Calculated properties

Formula, Space group, Method, Result, measured
tetragonal O5S2Ti2Y2, "I4/mmm, tetragonal", DFT-r2SCAN, ab-plane effective electron mass 0.62 m₀, -
orthorhombic CaMnO8Pa2, "Cmmm, orthorhombic", DFT-r2SCAN, electron effective mass along the b axis 10 m₀; electron effective mass along a 14 m₀; electron m* (∥ c) 14 m₀, -
monoclinic O8P2TiY, "C2, monoclinic", r2SCAN+U, electron effective mass perpendicular to the bc plane 8.1 m₀; electron effective mass along the b axis 12 m₀, -
orthorhombic CaGd2O4, "Cmcm, orthorhombic", DFT-r2SCAN, electron effective mass along a 0.55 m₀; electron effective mass along the b axis 0.94 m₀; electron m* (∥ c) 1.9 m₀, -
monoclinic BrCl4CoFe, "C2/m, monoclinic", r2SCAN+U+rVV10, electron effective mass along the b axis 9.8 m₀, -
monoclinic F5RhSr, "C2/c, monoclinic", DFT-r2SCAN, electron m* (∥ c) 0.58 m₀; electron effective mass perpendicular to the bc plane 33 m₀; electron effective mass along the b axis 40 m₀, -
β-CuI, "P-3m1, trigonal", r2SCAN+rVV10, ab-plane effective electron mass 0.31 m₀; electron m* (∥ c) 0.18 m₀, "CuI (F-43m): electron mass 0.3 m_e (from emission band temperature shift, exciton-electron collision emission); CuI (cubic (Td)): electron mass 0.3 m_e (single crystal)"
monoclinic CH6N2, "P2_1/c, monoclinic", r2SCAN+rVV10, electron effective mass along the b axis 0.78 m₀; electron m* (∥ c) 0.83 m₀, -